| compound | symmetry | theory | refractive index at 589 nm (along a) | refractive index at 589 nm (along b) | refractive index at 589 nm (along c) |
|---|---|---|---|---|---|
| LiO$_{2}$ | #61 | r2SCAN shifted to the HSE06 gap | 3.52 | 1.62 | 2.57 |